| Formula | Symmetry | System | lab value | Method | Result |
|---|---|---|---|---|---|
| CaBr2 | Pnma | - | - | r²SCAN | static permittivity 12 |
| tetragonal YTe5 | P4/nmm, No. 129 | - | - | r²SCAN+rVV10 | net moment 0.0 μB per atom |
| hexagonal Tm2S3 | P6_322, No. 182 | - | Tm2S3 (Ho2S3 type, P21/m): density = 6.27 g/cm³ | r²SCAN | density 5.99 g/cm³ |
| monoclinic SbOF | Cc, No. 9 | - | - | GGA-PBE | energy of formation -1.7 eV per atom |
| tetragonal LaOs2Si2 | I4/mmm, No. 139 | no spin | - | r²SCAN | density 10.64 g/cm³; cohesive energy 6.66 eV/atom; states at Fermi level 0.42 per eV per atom |
| rhombohedral NaAuCd4As2 | R-3m, No. 166 | - | - | GGA-PBEsol | resistivity at 300 K 18 μΩ cm |
| TaIr5PtSn | P4/mmm | - | - | r²SCAN | net moment 0.0 μB per atom |
| trigonal Ca5Y7Cu6Si6 | P-3m1, No. 164 | - | - | GGA-PBEsol | lowest optical vibration at Γ 24 cm⁻¹; highest vibration at Γ, without the longitudinal shift 352 cm⁻¹; frequency of Ca in step with its own copies 82 cm⁻¹ |